DFT results

r2SCAN+rVV10 run on C2/m SrBi2O4(100) on Pm-3m BaSnO3(110), fit 3 finished: interfacial work of separation = 0.545 J m-2, minimum interfacial distance = 2.61 angstrom, interfacial dipole energy = -0.563 eV
r2SCAN+rVV10 run on R-3c NdAlO3(10-14) on R-3c LaAlO3(10-14), fit 2 finished: interfacial work of separation = 3.66 J m-2, minimum interfacial distance = 1.89 angstrom, interfacial dipole energy = 0.116 eV
r2SCAN+rVV10 run on P63/m Nb3S4(10-10) on P63/mmc La(0001) finished: interfacial work of separation = 2.32 J m-2, minimum interfacial distance = 2.76 angstrom, contact potential difference Φ(Nb3S4) − Φ(La) = 0.175 eV
r2SCAN+rVV10 run on Pd (001) on ZrSiO4 (100) (remark: this method failed a lab check: a work of adhesion's change between two substrates) finished: interfacial work of separation = 1.06 J m-2, W_adh (upper limit 2 × metal surface energy) = 1.06 J m-2, θc = 120 deg